{"formula": "lutetium chloride", "sg": "Pmmn", "xc": "HSE06+D3", "conventional cell volume (8 atoms) [Å³]": 227.5, "volume per atom [Å³]": 28.44}
{"formula": "ordered InP0.8As0.2", "sg": "R-3m", "xc": "r²SCAN", "conventional cell volume (hexagonal axes) [Å³]": 635.3, "number of atoms in the cell": 30}
{"formula": "zero-dimensional perovskite Cs4PbBr6", "sg": "R-3c", "xc": "revPBE", "conventional cell volume (hexagonal axes, Z = 6) [Å³]": 3303}
{"formula": "MgLaNi2As2", "sg": "P-3m1", "xc": "HISS", "conventional cell volume (6 atoms) [Å³]": 102.2}
{"formula": "LiYAuAl", "sg": "F-43m", "xc": "LDA", "conventional cell volume [Å³]": 281.2, "number of formula units Z": 4}
{"formula": "HfSi7C8", "sg": "P3m1", "xc": "GFN1-xTB (tight binding)", "conventional cell volume [Å³]": 190.3, "number of formula units Z": 1, "volume per atom [Å³]": 11.89}
{"formula": "La2Y2TeSe3At4", "sg": "Cm", "xc": "SCAN+rVV10", "conventional cell volume (24 atoms) [Å³]": 910.0}
{"formula": "CdGe8S", "sg": "R3m", "xc": "r²SCAN", "conventional cell volume (hexagonal axes) [Å³]": 702.9, "number of atoms in the cell": 30}
{"formula": "Nb3FeCu", "sg": "Fmmm", "xc": "r²SCAN", "conventional cell volume [Å³]": 636.1, "number of formula units Z": 8}
{"formula": "Ca2YMg3", "sg": "P4/mmm", "xc": "optB88-vdW", "conventional cell volume [Å³]": 175.0, "number of atoms in the cell": 6}
{"formula": "SnGeSi2O8", "sg": "C2/m", "xc": "r²SCAN", "conventional cell volume (24 atoms) [Å³]": 220.6}
{"formula": "TaHf2Mo3Al2", "sg": "C2", "xc": "HSE06", "conventional cell volume (Z = 2) [Å³]": 273.3}
{"formula": "ZrCoZnIn", "sg": "F-43m", "xc": "r2SCAN+rVV10", "conventional cell volume (16 atoms) [Å³]": 255.3}
{"formula": "Ti2HfC", "sg": "P63/mmc", "xc": "PET-OMat-S (machine-learned potential)", "conventional cell volume [Å³]": 123.4, "number of atoms in the cell": 8}
{"formula": "BaSrCu2Ge6", "sg": "Amm2", "xc": "r²SCAN", "conventional cell volume [Å³]": 411.6, "number of formula units Z": 2}
{"formula": "Fe4O5", "sg": "Cmcm", "xc": "HSE06", "conventional cell volume [Å³]": 356.0, "number of formula units Z": 4}
{"formula": "Sr3Ti2SnO9", "sg": "P4/mmm", "xc": "PBE", "conventional cell volume [Å³]": 191.6, "number of atoms in the cell": 15}
{"formula": "Hf3Ti5C2N4", "sg": "P1", "xc": "PET-OMAD-S (machine-learned potential)", "conventional cell volume [Å³]": 164.9, "number of formula units Z": 1}
{"formula": "AuCdAlS3", "sg": "Cm", "xc": "SevenNet-0 (machine-learned potential)", "conventional cell volume [Å³]": 281.2, "number of formula units Z": 2}
{"formula": "Zn2GeSiN4", "sg": "Pc", "xc": "PBEsol", "conventional cell volume [Å³]": 173.3, "number of formula units Z": 2}
{"formula": "KCu3Te3", "sg": "Cmcm", "xc": "r2SCAN+rVV10", "conventional cell volume (28 atoms) [Å³]": 749.0, "volume per atom [Å³]": 26.75}
{"formula": "Cu4In4TeSe3S4", "sg": "P1", "xc": "r²SCAN", "conventional cell volume [Å³]": 376.0, "number of formula units Z": 1, "volume per atom [Å³]": 23.50}
{"formula": "TmYb2NbO6", "sg": "P21/c", "xc": "PBE", "conventional cell volume [Å³]": 261.8, "number of formula units Z": 2}
{"formula": "Bi2Sb4O8S", "sg": "P-1", "xc": "PBEsol", "conventional cell volume [Å³]": 264.1, "number of atoms in the cell": 15}